Calculated properties

At the Boltzmann equation in the hybrid HSE06 level, Sc4Ti3O12 [P-1] shows a relative weight of the Wigner coherence term in κ_lat at room temperature (BTE with the HSE06 hybrid functional) of 38.35 %, a κL,max/κL,min (HSE06, 300 K) of 1.34, a HSE06 lattice thermal conductivity along the least conductive direction at room temperature of 2.74 W/(m K), a mean relative phonon linewidth at room temperature (HSE06) of 4.0 % and a mean phonon thermal conductivity at room temperature from Boltzmann transport with the HSE06 hybrid functional of 3.15 W/(m K).
According to Boltzmann equation in the hybrid HSE06, CoSn(BO3)2 [R-3] has a relative weight of the Wigner coherence term in κ_lat at room temperature (BTE with the HSE06 hybrid functional) of 1.75 % and a HSE06-BTE average phonon linewidth normalized by frequency at room temperature of 1.02 %.
At the Boltzmann equation in the hybrid HSE06 level, chalcopyrite BeGeP2 shows a relative weight of the Wigner coherence term in κ_lat at room temperature (BTE with the HSE06 hybrid functional) of 0.33 %, a highest-to-lowest directional ratio of lattice thermal conductivity κl at room temperature obtained by solving the BTE with HSE06 of 1.04, a phonon thermal conductivity κph in the direction where it is lowest, from the Boltzmann equation with HSE06 at room temperature of 69.78 W/(m K), a HSE06-BTE average phonon linewidth normalized by frequency at room temperature of 0.20 % and a Tr(κph)/3 at room temperature at the HSE06 level of 70.8 W/(m K).
According to Boltzmann equation in the hybrid HSE06, ZnMnF6 [R-3] has a relative weight of the Wigner coherence term in κ_lat at room temperature (BTE with the HSE06 hybrid functional) of 8.46 % and a HSE06-BTE average phonon linewidth normalized by frequency at room temperature of 3.61 %.
According to Boltzmann equation in the hybrid HSE06, CsCuO [Pnma] has a relative weight of the Wigner coherence term in κ_lat at room temperature (BTE with the HSE06 hybrid functional) of 16.63 %, a highest-to-lowest directional ratio of lattice thermal conductivity κl at room temperature obtained by solving the BTE with HSE06 of 3.59, a phonon thermal conductivity κph in the direction where it is lowest, from the Boltzmann equation with HSE06 at room temperature of 0.49 W/(m K), a HSE06-BTE average phonon linewidth normalized by frequency at room temperature of 6.64 % and a Tr(κph)/3 at room temperature at the HSE06 level of 0.91 W/(m K).